A (110)-oriented surface of B1 aluminium nitride (terminated by half a layer of AlN, with AlN beneath) was studied in r2SCAN meta-GGA, where its occupied surface-state energy referenced to the valence band top equals 0.10 eV, its energy of the lowest unoccupied surface state below the CBM equals 2.39 eV and its mean in-plane tensile surface stress equals 1.4 N/m.

Within r2SCAN+rVV10, a (10-1)-oriented surface of Bi1 Ga1 In2 S6 (space group P21/m) (terminated by S (out of InS), with In (out of InS) and S beneath) is found to have an occupied surface-state energy referenced to the valence band top of 0.18 eV, an energy of the lowest unoccupied surface state below the CBM of 0.22 eV and a mean in-plane tensile surface stress of 0.1 N/m.

Within r2SCAN+rVV10, a (011)-oriented surface of As3 Ba3 O1 Ta1 (space group Pnma) (BaAs-terminated, with BaAs and TaO beneath) is found to have an occupied surface-state energy referenced to the valence band top of 0.19 eV and a mean in-plane tensile surface stress of 0.7 N/m.

Within r2SCAN meta-GGA, the (100) surface of BaSO4 (space group Pnma) (ending in O (out of 3 O) over S, 2 O (out of 3 O), BaO, BaO and 3 O) is found to have an occupied surface-state energy referenced to the valence band top of 1.07 eV, an energy of the lowest unoccupied surface state below the CBM of 0.68 eV and a mean in-plane tensile surface stress of 0.4 N/m.

Within r2SCAN meta-GGA, a (001)-oriented surface of As1 Mg2 P3 Si2 (space group C2) (terminated by half a layer of As, with Mg beneath) is found to have an occupied surface-state energy referenced to the valence band top of 0.45 eV and a mean in-plane tensile surface stress of 2.6 N/m.

Within r2SCAN meta-GGA, a (010)-oriented surface of Ag1 P1 S4 Zn1 (space group Pna21) (ZnS-terminated, with S beneath) is found to have an occupied surface-state energy referenced to the valence band top of 0.30 eV and a mean in-plane tensile surface stress of 0.3 N/m.